First-principles data

| Crystal | Space group | Case | Functional | Remark | Result |
|---|---|---|---|---|---|
| tetragonal AlNi6Ti | P4/mmm | - | DFT-r2SCAN | - | hyperbolic bandwidth 0.00 eV; interband ε2 averaged over 800–2500 nm 44 |
| NaMgP | F-43m | on the lattice of NaMgAs | DFT-r2SCAN | - | calculated VBM–CBM gap 1.8 eV |
| tetragonal Al8IrY2 | P4/mmm | - | DFT-r2SCAN | - | R at λ = 450 nm 59 %; R at λ = 550 nm 54 %; R at λ = 633 nm 56 %; R at λ = 650 nm 56 % |
| rhombohedral ordered AlAs0.2Sb0.8 | R3m | - | DFT-HSE06 | - | minimum optical phonon frequency ω_min at the Γ point (imaginary modes negative) 41.18 1/cm |
| SrErNpO6 | P-31c | - | r²SCAN shifted to the HSE06 gap | 4f levels left out | absorption threshold for vertical transitions at α = 1 μm⁻¹ 3.30 eV; calculated absorption onset relative to the band gap 0.08 eV; absorption threshold for vertical transitions at α = 10 μm⁻¹ 4.23 eV; absorption coefficient at 589 nm from direct transitions 0.00 per μm; ideal solar cell efficiency for a 0.5 μm thick absorber with direct absorption only 2.0 % |
| 1T-VSeS | - | - | r²SCAN+rVV10 | - | vanadium electric field gradient (Vzz) -3.88 ×10²¹ V/m²; η of the EFG at V 0.00; size of the V NMR quadrupolar coupling CQ 4.88 MHz; V NQR frequency ν_NQR (highest line) 1.05 MHz; selenium electric field gradient (Vzz) -12.8 ×10²¹ V/m²; η of the EFG at Se 0.00 |
| orthorhombic HfIn2O5 | Pnma | - | DFT-r2SCAN | - | magnetic moment 0.0 μB per atom |
| rhombohedral SnNp3K2S8 | R3m | - | r²SCAN+rVV10 | - | hole effective mass in the ab plane 7.8 mₑ; effective hole mass along the crystallographic c axis 6.0 mₑ |